DFT results

r2SCAN predicts that Li3LuF6 (space group Pmn2_1, #31) has a unit cell volume of 201.6 Å³ and a number of formula units Z of 2.

PBEsol gives Cs2LiRhF6 (space group P-3m1, #164) a unit cell volume (Z = 1) of 168.9 Å³.